Simulation summary

LDA run on 3R-MoTe2 [R3m] finished: unit cell volume (hexagonal axes, Z = 3) = 215.3 Å³
r2SCAN run on Ag1 Cu2 Ni1 [P4mm] finished: unit cell volume (Z = 1) = 50.58 Å³
rVV10 run on S3 Ti2 [R-3m] (remark: doubtful: it relaxed to a cell whose proportions differ from the given one's by over 8%) finished: volume of the conventional unit cell (hexagonal axes) = 273.5 Å³, number of atoms in the cell = 15
r²SCAN+rVV10 run on 12R-PbI2 [R-3m] finished: cell volume V (hexagonal axes, Z = 6) = 763.7 Å³